According to HSE, SnIn₃Sc₃Se₇ [R3, no. 146] has a calculated smallest valence-to-conduction band separation at the same k-point of 1.70 eV and a bandgap calculated with spin–orbit coupling (SOC) of 1.36 eV. At the GGA-PBE level, ordered Hf₀.₂₅Ti₀.₇₅O₂ [Cm, no. 8] (external pressure of 10 GPa) shows a calculated bandgap energy of 2.50 eV. According to GGA-PBEsol, NbTi₂CN₂ [I4mm, no. 107] has an average volume per atom of 9.9 Å³ per atom. At the r²SCAN level, AgGaGeSe4 [I-4] shows a static dielectric constant ε0 of 10.4.